Task: estimate the DFT-r2SCAN result for trigonal CaLaPt2P2 in P-3m1, #164.
Answer: colour CIELAB (L*) 66, colour CIELAB (a*) 4, colour CIELAB (b*) 6 and colour CIELAB (C*) 7